Computed values

## Sr5GeP2 (P212121)
r2SCAN meta-GGA results
unit cell volume: 1015 Å³
number of formula units Z: 4

## ZnSrB2O5 (C2221)
GGA-PBE results
unit cell volume: 450.7 Å³
number of formula units Z: 4

## PtNbSe4 (P2/m)
r2SCAN+rVV10 results
unit cell volume (6 atoms): 136.3 Å³

## BeSnSb2 (I-42d)
r2SCAN meta-GGA results
unit cell volume (16 atoms): 450.7 Å³

## MgSnAs2O8 (C2/m)
HSE06 hybrid DFT results
unit cell volume (Z = 2): 298.6 Å³

## TiTe2 (R-3m)
HSE06+D3(BJ) results
unit cell volume (hexagonal axes, Z = 3): 228.6 Å³

## C2As4O4Se3 (C2/c)
r2SCAN+D3(BJ) results
unit cell volume (52 atoms): 1076 Å³

## Sn7Au2Ba3 (Cmmm)
r2SCAN meta-GGA results
unit cell volume: 719.0 Å³
number of atoms in the cell: 24
volume per atom: 29.96 Å³

## CdZnO4 (P21/c)
MACE-MPA-0 (machine-learned potential) results
unit cell volume: 138.5 Å³
number of formula units Z: 2

## ordered Sr0.5Ca0.5Se2 (P2/c)
SCAN+rVV10 results
unit cell volume (12 atoms): 339.1 Å³
volume per atom: 28.26 Å³

## In4AsSb3 (I-42m)
GGA-PBEsol results
unit cell volume: 527.5 Å³
number of formula units Z: 2
volume per atom: 32.97 Å³

## CdBr2 (R-3m)
PET-OMAD-S+D3(BJ) (machine-learned potential) results
unit cell volume (hexagonal axes, 18 atoms): 482.3 Å³